Calculated properties

LAK predicts that Al₂BAs₃ (010) (space group Imm2, orthorhombic) (5.7 Å film) has a conduction band minimum below the vacuum level of 4.39 eV.
r2SCAN meta-GGA predicts that hexagonal Laves phase MgIr₂ has a phonon energy at which the cumulative resistivity at 77 K reaches 50% of its total of 11 meV.